Calculated properties

NaMgBO3 (C2/c) | MACE-MPA-0 (machine-learned potential) | unit cell volume (24 atoms): 249.2 Å³
AlGaInP3 (P3m1) | PBEsol | unit cell volume (6 atoms): 131.5 Å³ | volume per atom: 21.92 Å³